## IrRh6In (P4/mmm), -1.5% uniaxial strain along [001]
PBEsol+DMFT results
γ_el: 17.672 mJ/(mol K²)

## Co₃GdB₂ (P6/mmm, hexagonal)
PBEsol+DMFT results
γ_el: 8.844 mJ/(mol K²)

## Co₂C (Pnnm, orthorhombic)
PBEsol+DMFT results
γ_el: 9.243 mJ/(mol K²)

## TiNiCo₈Nb₂ (P3m1, trigonal)
PBEsol+DMFT results
γ_el: 62.15 mJ/(mol K²)